tetragonal Mg$_4$GeSe$_5$ in I4/m by vdW-DF2 => cell volume (20 atoms) 458.0 Å³
tetragonal TiIrCoGe in I$\bar{4}$m2 by DFT-PBEsol => unit cell volume 105.0 Å³, number of atoms in the cell 8
tetragonal Ca$_3$BC$_2$H in P4/mmm by DFT-r2SCAN => volume of the unit cell (7 atoms) 107.0 Å³, volume per atom 15.29 Å³
triclinic KCoO$_2$ in P1 by DFT-r2SCAN => volume of the conventional unit cell (Z = 3) 202.7 Å³
GdSI in Pmmn by rVV10 => unit cell volume 209.3 Å³, number of formula units Z 2
monoclinic Cs$_3$Na$_2$TlV$_2$O$_8$ in Pm by DFT-r2SCAN => conventional cell volume 303.5 Å³, number of atoms in the cell 16
cubic FeNi$_3$O$_4$ in Pm$\bar{3}$m by PET-OMat-S (machine-learned potential) (remark: not the ground state) => volume of the conventional unit cell 77.92 Å³, number of formula units Z 1
hexagonal Li$_2$AgNbO$_4$ in P$\bar{6}$m2 by PET-MAD-S 1.6 (machine-learned potential) => unit cell volume (8 atoms) 104.0 Å³, volume per atom 13.01 Å³